* Sc3RhIr2Sn3 (P-62m), 119Sn Mössbauer spectrum: r2SCAN meta-GGA δ_IS (Sn, rel. to CaSnO₃ or SnO₂) 1.58 mm/s, Sn quadrupole splitting -1.01 mm/s, zz component of the Sn electric-field-gradient tensor in its principal axis system 12.0 ×10²¹ V/m², η of the EFG at Sn 0.29
* Sc4In5Al2 (P2/m): r2SCAN meta-GGA 46 component of the elastic stiffness tensor in Voigt notation 5.1 GPa
* SrCaMgAsP (Cmc2₁), T = 600 K: r2SCAN+rVV10 a-axis lattice thermal conductivity of a single 100 nm grain 1.9 W m⁻¹ K⁻¹, lattice thermal conductivity κ_L of an individual 100 nm crystallite along the b axis 1.1 W m⁻¹ K⁻¹, single-grain lattice thermal conductivity κ_l (c axis, 100 nm grain) 1.2 W m⁻¹ K⁻¹
* ZrTi2In4 (I4/mmm): r2SCAN meta-GGA bare intraband plasma frequency ħω_p 3.09 eV, lowest plasmon excitation energy 13.45 eV, fraction of incident sunlight absorbed by an opaque specimen 50 %, VLT (10 nm film) 27 %, energy width ΔE of the hyperbolic window 0.00 eV, mean ε2 over 800–2500 nm (interband only, no Drude term) 26
* BaSe₂ (C2/c): r2SCAN+rVV10 Pugh's ductility index (B/G) 2.72, compressional wave velocity 3.26 km s⁻¹, transverse sound velocity 1.62 km s⁻¹, average sound velocity 1.82 km s⁻¹, Θ_D 169 K, κ_ph,min 0.35 W m⁻¹ K⁻¹
* Fe₂PtCu (P4/mmm): r2SCAN meta-GGA η of the EFG at Fe 0.96, zz component of the Cu electric-field-gradient tensor in its principal axis system 1.08 ×10²¹ V/m², η of the EFG at Cu 0.00, magnitude of C_Q(Cu) 5.76 MHz, highest-frequency Cu NQR line 2.88 MHz
* RuCuAl (P4/nmm): DFT (PBEsol) formation enthalpy -0.27 eV atom⁻¹
* Ga2AlAsTe3 (Cm): r2SCAN meta-GGA lowest optical phonon frequency at Γ (imaginary shown as negative) 36.21 cm⁻¹
* beta-Al₂TiO₅ (Cmcm): r2SCAN meta-GGA (remark: without LO-TO splitting) ω_max(Γ) 896 cm⁻¹
* ZnIn₂Te₄ (I-4): r2SCAN+rVV10 and r2SCAN largest thickness-shear coupling k² 0.8 %, largest effective e_31 of a substrate-clamped film 0.15 C m⁻², (e_31,f²/ε)_max 0.2 GPa
* MoSnSSe3 (Cm): rev-vdW-DF2 volume per atom 23.6 Å³/atom
* Cs₄Ga₂Se₅ (P-1): r2SCAN+rVV10 (remark: without LO-TO splitting) ω_max(Γ) 278 cm⁻¹